Crystal  Space group  Functional  Remark  Result
SeAt  P-1  r²SCAN+rVV10  -  unit cell volume 165.1 Å³; number of formula units Z 2
Sc2Co3Ga  R-3m  PBEsol  -  volume of the conventional unit cell (hexagonal axes) 247.1 Å³; number of formula units Z 3
rubidium hexachlorostannate(IV)  P-3m1  PBEsol  -  unit cell volume 260.6 Å³; number of atoms in the cell 9
NaLiAu2S4  C2/m  HSE06  -  cell volume V (16 atoms) 341.4 Å³
NbCr2RuC2  P4mm  PET-OMat-S (machine-learned potential)  -  unit cell volume 67.89 Å³; number of formula units Z 1
YLa3O  Pm-3m  r²SCAN+D3(BJ)-ATM  -  cell volume V 138.0 Å³; number of atoms in the cell 5; volume per atom 27.60 Å³
CdHgMn2S4  I-42m  MACE-MPA-0 (machine-learned potential)  -  unit cell volume (16 atoms) 385.3 Å³
LiInBr2I2  P2/m  MACE-MPA-0+D3(BJ) (machine-learned potential)  -  unit cell volume 181.9 Å³; number of formula units Z 1
Ti6CrMn3Ir2  Amm2  PET-OMat-S (machine-learned potential)  -  unit cell volume 335.8 Å³; number of formula units Z 2
In3BSb4  P4/mmm  r2SCAN  -  volume of the conventional unit cell (8 atoms) 210.4 Å³
Ag2BeSiO4  Pc  r2SCAN  -  conventional cell volume 178.9 Å³; number of formula units Z 2
La2Pd4AgSi3  P-4m2  r2SCAN  -  conventional cell volume 190.3 Å³; number of atoms in the cell 10; volume per atom 19.03 Å³
ZnSn4SeTe4  I4mm  AM05  -  unit-cell volume (20 atoms) 573.7 Å³; volume per atom 28.68 Å³
theta-dinickel silicide  P63/mmc  MACE-MPA-0 (machine-learned potential)  -  cell volume 65.86 Å³; number of atoms in the cell 6
NaYZr2O6  Fm-3m  PBE  -  conventional cell volume (40 atoms) 558.4 Å³
Al5As3Sb2  R3m  MACE-MPA-0+D3(BJ) (machine-learned potential)  -  conventional cell volume (hexagonal axes) 746.1 Å³; number of formula units Z 3
TbCo9Si2  I41/amd  r2SCAN  -  volume of the conventional unit cell (Z = 4) 586.1 Å³
Cd3Mg2ZnSe5Te  Cm  PET-MAD-S 1.6+D3(BJ) (machine-learned potential)  -  unit cell volume 659.2 Å³; number of atoms in the cell 24
HgF2  Fm-3m  PET-MAD-S 1.6 (machine-learned potential)  -  unit cell volume 170.9 Å³; number of formula units Z 4; volume per atom 14.24 Å³
Ga9Sb2IO20F4  C2/m  optB86b-vdW  -  unit cell volume 774.7 Å³; number of formula units Z 2
Al2SbP  P-4m2  LDA  -  unit-cell volume 95.58 Å³; number of formula units Z 1
AlB3As4  P-6m2  PBE+D3(BJ)  -  cell volume (Z = 1) 158.4 Å³
NiPtAgCuAl4  Pmm2  EAM (force field)  -  unit cell volume (Z = 1) 119.3 Å³
Pb2STe  P4/mmm  PET-MAD-S 1.6 (machine-learned potential)  -  volume of the unit cell 124.4 Å³; number of formula units Z 1
Mg2(CH2O2N)(BO3)  Ama2  r²SCAN+rVV10  -  unit cell volume 626.4 Å³; number of atoms in the cell 48
Pb4C3Ge  Amm2  PBEsol  -  cell volume 342.5 Å³; number of formula units Z 2; volume per atom 21.41 Å³
Fe2PdPt  I-4m2  HSE06  doubtful: this method may have relaxed the cell to another structure than the given one  unit cell volume (Z = 2) 115.0 Å³; volume per atom 14.37 Å³
sulfuric anhydride  R-3c  LDA  -  conventional cell volume (hexagonal axes) 183.7 Å³; number of formula units Z 6
titanium(IV) oxysulfate  P212121  r2SCAN  -  volume of the conventional unit cell (28 atoms) 367.6 Å³; volume per atom 13.13 Å³
PbMgSSe  Pmm2  PBEsol  -  cell volume V 120.2 Å³; number of atoms in the cell 4
W6PtAl  Pm-3  EAM (force field)  -  cell volume (Z = 1) 133.7 Å³; volume per atom 16.71 Å³
NpRu2Si2  I4/mmm  MACE-MPA-0 (machine-learned potential)  -  unit cell volume 168.1 Å³; number of formula units Z 2